Calculated properties

With GGA-PBEsol, we obtain for the (11-20) facet of Nb<sub>4</sub>GaC<sub>2</sub>P (space group P-6m2, No. 187) (d<sub>slab</sub> = 4.8 Å) a DOS near E<sub>F</sub> (about ±0.2 eV) of 0.639 states/eV per atom.

With GGA-PBEsol, we obtain for Zn<sub>5</sub>Si (space group P-62m, No. 189) (in the Cu<sub>5</sub>Si lattice) (remark: doubtful) a DOS near E<sub>F</sub> (about ±0.2 eV) of 0.317 states/eV per atom.

With optB86b-vdW, we obtain for Sr<sub>2</sub>Cu<sub>2</sub>Al (space group Immm, No. 71) (in the Sr<sub>2</sub>Zn<sub>2</sub>Al lattice) a DOS near E<sub>F</sub> (about ±0.2 eV) of 0.639 states/eV per atom.

Calculations on ZrTiRu (space group I4mm) with DFT-LDA yield a DOS near E<sub>F</sub> (about ±0.2 eV) of 0.961 states/eV per atom and an average v<sub>F</sub> of 2.954 10⁵ m/s.

With HSE06 hybrid DFT, we obtain for bismuth oxytelluride (space group I4/mmm, No. 139) (biaxial ε<sub>∥</sub> = +2.4%, (100) plane) a DOS near E<sub>F</sub> (about ±0.2 eV) of 0.026 states/eV per atom.

Calculations on YPb3 (space group Pm-3m) (on the lattice of CaPb3) with mBEEF (remark: doubtful) yield a DOS near E<sub>F</sub> (about ±0.2 eV) of 0.511 states/eV per atom and an average v<sub>F</sub> of 6.437 10⁵ m/s.

Calculations on MgSn<sub>3</sub>N<sub>4</sub> (space group Pm-3m, No. 221) with vdW-DF-cx yield a DOS near E<sub>F</sub> (about ±0.2 eV) of 0.202 states/eV per atom, a G<sub>Hill</sub> of 96.25 GPa, a VRH Young's modulus of 237.9 GPa, a second-order elastic constant C<sub>11</sub> of 272.4 GPa, a second-order elastic constant C<sub>12</sub> of 89.23 GPa and a second-order elastic constant C<sub>44</sub> of 99.48 GPa.

With GGA-PBEsol, we obtain for Co<sub>2</sub>Pd<sub>3</sub>Fe<sub>4</sub> (space group C2/m, No. 12) a DOS near E<sub>F</sub> (about ±0.2 eV) of 0.943 states/eV per atom, a spin polarization around the Fermi energy of -67.31 % and a largest on-site spin moment of 2.770 μ_B.

With r²SCAN+D3(BJ), we obtain for Re2S3Te (space group Pm) a DOS near E<sub>F</sub> (about ±0.2 eV) of 0.295 states/eV per atom.

Calculations on the (11-20) facet of BaYPt<sub>2</sub>P<sub>2</sub> (space group P-3m1, No. 164) (d<sub>slab</sub> = 8.2 Å) with HSE12s (remark: doubtful) yield a DOS near E<sub>F</sub> (about ±0.2 eV) of 0.531 states/eV per atom.

With GGA-PBEsol, we obtain for VGe (space group P2<sub>1</sub>3, No. 198) (in the RuGe lattice) a DOS near E<sub>F</sub> (about ±0.2 eV) of 0.537 states/eV per atom.

With r2SCAN meta-GGA, we obtain for MgYRh4Sb2 (space group R-3m) a DOS near E<sub>F</sub> (about ±0.2 eV) of 0.522 states/eV per atom.